Computed values

Crystal; Space group; Method; Result
copper(II) metaborate; I-4; r2SCAN+U; "cell volume V 114.9 Å³; number of atoms in the cell 14"
indium(II) sulfide; R-3m; SevenNet-0+D3(BJ) (machine-learned potential); unit cell volume (hexagonal axes, 12 atoms) 315.8 Å³